When rhombohedral In3AlO6 (space group R3, rhombohedral) is calculated with DFT (r2SCAN), the magnetic moment is 0.00 μB per formula unit.
When trigonal LiRuF6 (space group P312, trigonal) is calculated with DFT-LDA (remark: another spin order may be lower), the magnetic moment is 3.00 μB per formula unit.
We ran DFT (PBEsol) on Hf3Ni8Zn5 (space group Pm-3m) and found that its magnetic moment is 0.00 μB per formula unit.
When trigonal Rb2LiAlF6 (space group P-3m1, trigonal) is calculated with r2SCAN0, the magnetic moment is 0.00 μB per formula unit.
When orthorhombic cobalt dioxide (CoO2) (space group Pnma, orthorhombic) is calculated with DFT (r2SCAN), the magnetic moment is 0.00 μB per formula unit.
We ran DFT (r2SCAN) on monoclinic ZnMnGe2N4 (space group P21, monoclinic) and found that its magnetic moment is 0.00 μB per formula unit.
When LiMnSe2 (space group I41/amd) is calculated with DFT (r2SCAN), the magnetic moment is 4.0 μB per formula unit.
We ran r2SCAN+U on monoclinic CoMnO4 (space group C2/c, monoclinic) and found that its magnetic moment is 0.00 μB per formula unit.
We ran r2SCAN+U on tetragonal K2Na4Co2O5 (space group P42/mnm, tetragonal) and found that its magnetic moment is 0.00 μB per formula unit.
We ran r2SCAN+rVV10 on cubic Si3As4 (space group P-43m, cubic) and found that its magnetic moment is 0.00 μB per formula unit.
We ran DFT (r2SCAN) on triclinic CuW3TeI5 (space group P-1, triclinic) and found that its magnetic moment is 0.00 μB per formula unit.
We ran HSEsol on monoclinic germanium arsenide and found that its magnetic moment is 0.00 μB per formula unit.
We ran DFT (PBE) on cubic Ta4Co3 (space group I-43d, cubic) and found that its magnetic moment is 0.00 μB per formula unit.
When HfGeTe (space group P4/nmm) is calculated with DFT (r2SCAN), the magnetic moment is 0.00 μB per formula unit.
When cubic La2CuTiO6 (space group Fm-3m, cubic) is calculated with RPBE, the magnetic moment is 0.00 μB per formula unit.
We ran r2SCAN+rVV10 on orthorhombic HgZn2Te3 (space group Cmc21, orthorhombic) and found that its magnetic moment is 0.00 μB per formula unit.
We ran r2SCAN+rVV10 on tetragonal Cs2NpBr5Cl (space group I4mm, tetragonal) and found that its magnetic moment is 0.00 μB per formula unit.
We ran optB86b-vdW+U on cubic Sr2MnReO6 (space group Fm-3m, cubic) (remark: doubtful) and found that its magnetic moment is 3.84 μB per formula unit.
We ran r2SCAN+rVV10 on monoclinic Nd2O2(SO4) (space group C2/c, monoclinic) (remark: 4f moments left out) and found that its magnetic moment is 0.00 μB per formula unit.
When orthorhombic RbLi3ZnO3 (space group Cmme, orthorhombic) is calculated with DFT (r2SCAN), the magnetic moment is 0.00 μB per formula unit.
We ran DFT (r2SCAN) on TaNiB2 (space group I41/amd) (remark: the magnetic order is undecided) and found that its magnetic moment is 0.00 μB per formula unit.
When Na2ZnSe2 (space group Ibam) is calculated with r2SCAN+rVV10, the magnetic moment is 0.00 μB per formula unit.
We ran DFT (r2SCAN) on tetragonal MnFeCo3Ni3 (space group P4mm, tetragonal) (remark: another spin order may be lower) and found that its magnetic moment is 13.98 μB per formula unit.
We ran HSEsol on cubic CrIr3 (space group Pm-3m, cubic) and found that its magnetic moment is 1.51 μB per formula unit.